TaNS (P2₁3) by r²SCAN with the gap of HSE06, with independent particles → maximum principal index of refraction at λ = 1550 nm 3.20
InGa₂N₃ (Cmc2₁) by r²SCAN with the gap of HSE06, with independent particles → maximum principal index of refraction at λ = 1550 nm 2.37